Computed values

PBEsol+SOC run on VSnO4 (Cmmm) finished: net moment per formula unit = 1.00 μB